Computed values

Calculations on orthorhombic Ba₂Mg₂CuAg in #74 with PET-MAD-S 1.6 (machine-learned potential) yield a B0 of 22 GPa. With r2SCAN with HSE06 band edges, we obtain for the N self-interstitial in w-BN an emission FWHM at 300 K for electron capture in charge state 0 of 0.74 eV. With DFT (r2SCAN), we obtain for monoclinic La₄RuCu in #15 a number of 5d electrons per lanthanum atom in filled states of 2.2, a centre of gravity of the occupied La 5d states with respect to the Fermi energy of -1.58 eV, a number of 4f electrons per lanthanum atom in filled states of 0.2, a centre of gravity of the occupied La 4f states with respect to the Fermi energy of -1.70 eV, a number of 4d electrons per ruthenium atom in filled states of 7.3 and a centre of gravity of the occupied Ru 4d states with respect to the Fermi energy of -2.34 eV. Calculations on Bi2CoO6 in P321 with DFT (r2SCAN) yield a crystal density of 8.55 g/cc, a decomposition energy ΔEd (compound minus competing phases) of 24 meV per atom, a cohesive energy of the solid of 4.01 eV/atom and a density of states at the Fermi level of 0.40 per eV per atom. Calculations on rock-salt RbBr in Fm-3m with PET-OMat (a learned potential that was trained on PBE), at its own relaxed structure and not DFT's yield a heat of formation of -1.8 eV/atom. In the lab, it shows a formation enthalpy of -389 kJ/mol (298 K). With HSE06 + spin-orbit coupling, we obtain for negative charge carriers (e⁻) in orthorhombic Sr₂CaAs₂ in #72 a S at carrier concentration 1e+18 cm⁻³ and T = 600 K of -399 μV/K, a S at carrier concentration 1e+19 cm⁻³ and T = 600 K of -217 μV/K, a S at carrier concentration 1e+20 cm⁻³ and T = 600 K of -121 μV/K and a S at carrier concentration 1e+21 cm⁻³ and T = 600 K of -76 μV/K. With r2SCAN with HSE06 band edges, we obtain for a missing Sr atom in monoclinic SrAl₄O₇ in #15 (in the growth environment that most promotes this defect) (remark: further charges may be stable) a defect formation energy of the -1 charge state for EF at the valence band edge of 6.33 eV and a defect formation energy of the -2 charge state for EF at the valence band edge of 7.88 eV. With DFT (r2SCAN), we obtain for hexagonal CeRh₃B₂ in #191 an Im ε_inter at ħω = 0.5 eV of 29, an Im ε_inter at ħω = 0.75 eV of 26, an Im ε_inter at ħω = 1 eV of 42, an Im ε_inter at ħω = 1.25 eV of 34, an Im ε_inter at ħω = 1.5 eV of 27 and an Im ε_inter at ħω = 2 eV of 19. Calculations on monoclinic Cu₂ZnSiSeS₃ in #8 with DFT (r2SCAN) yield an electronic dielectric constant of 7.10, an ε_ionic of 2.36, a refractive index of 2.67, a birefringence of 0.100, a below-bandgap Fresnel reflectance of 0.206 and an electronic polarisability of 23.9 Å³ per formula unit. With DFT (r2SCAN), we obtain for D022 NbPd₃ in #139 (600 K) a cubic anharmonic force as a percentage of the harmonic force at classical thermal displacements of 22, a percentage contribution of four-phonon processes to the scattering of heat-carrying phonons of 24 and a percentage of κ_lat carried by phonon coherences of 4. Calculations on trigonal Na₂AgCoCl₆ in #164 with PET-OMat-S (machine-learned potential) (remark: without LO-TO splitting) yield a highest-frequency Γ mode without LO–TO splitting of 336 cm-1. Calculations on 3R-NbSe2 in R3m (-1.5% uniaxial strain along [11-20], other dimensions held) with GFN1-xTB (tight binding) (remark: doubtful: it relaxed to a cell whose proportions differ from the given one's by over 8%; without LO-TO splitting) yield a highest-frequency Γ mode without LO–TO splitting of 275 cm-1. Calculations on Al substituting for Hf in triclinic ordered Hf₀.₈₇₅Ti₀.₁₂₅O₂ in #1 (Wyckoff 1a (0.01, 0.52, 0.06), at the chemical potential limit that most favors the defect) with r2SCAN with HSE06 band edges (remark: further charges may be stable) yield a defect formation energy at mid-gap of 0.92 eV. Calculations on monoclinic NaMoF₆ in #12 with r2SCAN+U yield a number of 4d electrons per molybdenum atom in filled states of 3.1, a barycentre of the filled part of the Mo 4d band referenced to the valence band edge Ev of -5.46 eV, a number of 2p electrons per fluorine atom in filled states of 5.5 and a barycentre of the filled part of the F 2p band referenced to the valence band edge Ev of -4.28 eV. With DSH, we obtain for orthorhombic RbIn₃I₄ in #65 a calculated VBM–CBM gap of 2.6 eV. With r2SCAN+rVV10, we obtain for C4H14CaN2O7 in P-1 a modulus of elasticity in shear of 7.0 GPa, a Young's modulus (Y) of 18.5 GPa, a lateral contraction ratio ν of 0.32, a crystal density of 1.62 g/cc, an inverse volume compressibility of 15.2 GPa and a universal anisotropy factor AU of 2.4. With DFT (r2SCAN), we obtain for monoclinic Mn₂TiO₆ in #12 a cell volume per atom of 10 Å³/atom. Calculations on cubic MgHfPt₂ in #225 with DFT (r2SCAN) yield a N(EF) of 0.44 per eV per atom. Calculations on C substituting for O in hexagonal perovskite BaNiO₃ (in the growth environment that most promotes this defect) with r2SCAN with HSE06 band edges (remark: further charges may be stable) yield a defect formation energy at mid-gap of 5.15 eV. With SG4, we obtain for orthorhombic TaPt in #51 a calculated VBM–CBM gap of 0.0 eV. In the lab, TaPt (phase not stated) shows a band gap of 0 eV (a metal, no gap). With DFT (r2SCAN), we obtain for RbCl2F7 in P-1 a Vzz(Rb) of 2.42 ×10²¹ V/m², a η of the EFG at Rb of 0.26, a Rb NQCC (absolute value) of 7.80 MHz and a maximum rubidium nuclear quadrupole resonance (NQR) frequency of 3.94 MHz. Calculations on triclinic SrTi₁₁O₂₀ in #2 with hybrid DFT (HSE06) yield a maximum absolute site-projected moment within Ti spheres of 0.64 Bohr magnetons. Calculations on C18H34N4O10U in P-1 with r2SCAN+rVV10 shifted to the HSE06 gap yield a n (λ = 589 nm, E at 27° to a) of 1.60, a refractive index at 45° from [001] at a wavelength of 589 nm of 1.65 and a refractive index n at 43° from [010] (λ = 589 nm) of 1.72. With DFT (r2SCAN), we obtain for orthorhombic BaLaMg₆ in #38 a CIELAB lightness of 83, an a* of 2, a b* coordinate in CIELAB colour space of 7 and a C*ab of 7. Calculations on L12 Ni₃Fe in #221 (-3% strain applied along the [110] axis) with DFT (r2SCAN) yield a frequency of the lowest Γ-point optical mode (negative values denote imaginary frequencies) of 211.5 cm-1. With DFT (r2SCAN), we obtain for a (10-10) slab of trigonal Mg₂B in #164 (outermost layer MgB, subsurface MgB and, on the other side, outermost layer 2 Mg, subsurface MgB) an average surface energy of 1.18 J/m^2 and an average isotropic surface stress (positive = tensile) of 0.8 N/m. Calculations on monoclinic ordered Si₀.₅Sn₀.₅ in #8 with DFT (PBEsol) yield a frequency of the lowest Γ-point optical mode (negative values denote imaginary frequencies) of 40.36 cm-1. With PET-MAD-S 1.6 (machine-learned potential), we obtain for tetragonal V₂H in #141 a cell volume per atom of 10 Å³/atom. Calculations on rhombohedral AgBiTe₂ in #166 with r2SCAN+rVV10 yield an Im ε_inter at ħω = 3 eV of 16 and an Im ε_inter at ħω = 5 eV of 1.5. With DFT (r2SCAN), we obtain for cubic FeCo₃Ga₄ in #229 a highest magnetic moment on any atom of 1.91 Bohr magnetons, a magnetisation μ0M of 0.13 T and a Fermi-level spin polarization magnitude of 42 %. Calculations on BaSrCaTeO6 in Cm with DFT (PBEsol) yield a crystal density of 5.685 g/cc, an average nearest-neighbor distance of 2.104 Å, a length of lattice vector a of 10.11 Å, a b lattice parameter of 5.847 Å, a unit-cell parameter c of 5.905 Å and a conventional unit-cell parameter β of 125.1 degrees. Calculations on tetragonal UAg₂Si₂ in #139 with LDA (VWN) yield a net magnetization of 0.5 Bohr magnetons per atom.